First-principles data

## Ir₉NiV₂ (P4/mmm)
r2SCAN results
DOS at the Fermi level (SOC included): 0.91 per eV per atom
spin-orbit-corrected cohesive energy E_coh: 6.29 eV/atom

## Al₃Mn₂ (P4₁32)
r2SCAN results
average linear CTE at 100 K: 8.4 ×10⁻⁶ K⁻¹
average linear CTE at 200 K: 14.8 ×10⁻⁶ K⁻¹
average linear CTE at 300 K: 16.9 ×10⁻⁶ K⁻¹
average linear CTE at 400 K: 17.8 ×10⁻⁶ K⁻¹
average linear CTE at 500 K: 18.2 ×10⁻⁶ K⁻¹
average linear CTE at 700 K: 18.6 ×10⁻⁶ K⁻¹

## La2Rh2Sn (Immm)
r2SCAN results
occupation n_5s per Sn atom: 1.3
tin 5s band centre (filled states only, Fermi level at zero): -7.80 eV
occupation n_5p per Sn atom: 2.7
tin 5p band centre (filled states only, Fermi level at zero): -2.58 eV

## Sr(001)/diamond-type C(001) interface
r2SCAN+rVV10 with HSE06 band edges results
n-type barrier height: 3.97 eV

## Ni₉MoGe₂ (P4/mmm)
r2SCAN results
ε2 at 0.5 eV excluding the intraband (Drude) term: 49
ε2 at 0.75 eV excluding the intraband (Drude) term: 59
ε2 at 1 eV excluding the intraband (Drude) term: 53
ε2 at 1.25 eV excluding the intraband (Drude) term: 62
ε2 at 1.5 eV excluding the intraband (Drude) term: 51
ε2 at 2 eV excluding the intraband (Drude) term: 29

## Ga₂Pt₄Ni₃ (C2/m)
r2SCAN results
spin contribution to the total magnetic moment with SOC: 1.91 μB per formula unit

## Ga₅InAs₆ (P3m1)
r2SCAN results
lowest zone-center optical phonon frequency (negative if imaginary): 35.51 cm⁻¹
lattice thermal conductivity at 300 K, averaged over x, y and z: 20.86 W/mK
κL (⊥ c, 300 K): 24.17 W/mK
average κL at 300 K (isotopically pure): 21.18 W/mK

## Al₆PtMg₂ (P-3m1)
r2SCAN results
DOS(EF): 0.32 per eV per atom

## Cd2Hg2Se2STe (Pm)
PET-MAD-S 1.6 (machine-learned potential) results
V/N: 29.8 Å³ per atom

## δ-dinickel silicide
r2SCAN results
bulk modulus B0: 218 GPa
experiment: bulk modulus = 147 GPa (Pbnm, third-order Birch-Murnaghan fit to 75 GPa, X-ray diffraction)

## Li₃NaSi₆ (Pnma)
r2SCAN results
electron density-of-states effective mass: 2.1 m_e
effective conduction band density of states (300 K): 7.5e+19 per cm³
gap to the next-higher conduction band: 0.00 eV
mh*: 0.53 m_e
hole density-of-states effective mass: 0.73 m_e
effective density of states for holes at T = 300 K: 1.6e+19 per cm³

## ZrHf₃Se₄H₈ (R3m)
AM05 results
enthalpy of mixing ΔH_mix from the R3m end members HfSeH₂ and ZrSeH₂: -0.286 meV atom⁻¹

## W₄NbSc (F-43m)
PBEsol results
lowest zone-center optical phonon frequency (negative if imaginary): 127.8 cm⁻¹
electron-phonon coupling strength λ: 0.200
electron MFP at 300 K: 16.82 nm

## La8Ni2Rh (C2/m)
r2SCAN results
magnetization M: 0.11 μB/atom

## CaMgSi2O6 (C2/c), Mn on Mg's site, in the growth that favours it most
r2SCAN with HSE06 band edges results
remark: further charges may be stable; Its formation energy is below zero at every Fermi level, so either the crystal takes up this defect in bulk, or a competing phase that would limit it isn't listed
formation energy at the VBM for charge state +2: -3.48 eV
formation energy at the VBM for charge state +1: -2.87 eV
formation energy at the VBM for charge state 0: -0.34 eV
formation energy at the VBM for charge state -1: 6.47 eV

## TlSe-type InGaTe2 (I4/mcm), Ge substituting for Te, 1 in 16
HSE06 results
calculated energy of the lowest unoccupied state relative to the highest occupied state: 0.074 eV